Computed values

tristrontium aluminate (C2/c, #15) by r2SCAN => unit cell volume (Z = 4) 617.3 Å³, volume per atom 14.03 Å³
elemental tin (P6_3/mmc, #194) by PET-OMAD-S (machine-learned potential) => unit cell volume 278.3 Å³, number of atoms in the cell 8